[r²SCAN + SOC] Sc₃MnIn₃Ge₂ (P6̄2m, hexagonal): mL(Sc) with spins along the c direction = -0.003 μ_B, scandium orbital moment m_orb for S ∥ a = 0.000 μ_B
[r²SCAN+rVV10] C₂H₇N₅O₄ (P2₁/c, monoclinic): H–N nearest-neighbor distance = 1.01 angstrom, C–H nearest-neighbor distance = 1.08 angstrom, O–N nearest-neighbor distance = 1.25 angstrom, C–N nearest-neighbor distance = 1.32 angstrom
[r²SCAN] AgCrTe₂ (Cm, monoclinic) (remark: not the ground state): max. atomic spin moment ms = 3.249 μ_B
[r²SCAN] Gd₆Al₂GeS₁₄ (P3, trigonal): Curie-Weiss temperature θCW = -8.2 K